Q: What does the study of adsorption in HSE06 (starting from r²SCAN's structures) give for the (0001) surface of CaCdHf2O6 (R-3)?
A: The fluorine adsorption energy calculated with the HSE06 hybrid functional is 2.34 eV.